Computed values

HSE06 + SOC run on BaGaAsO in P63mc, electrons finished: Seebeck coefficient at 300 K (doping 1e+18 per cm³) = -374 μV/K, Seebeck coefficient at 300 K (doping 1e+19 per cm³) = -190 μV/K, Seebeck coefficient at 300 K (doping 1e+20 per cm³) = -42 μV/K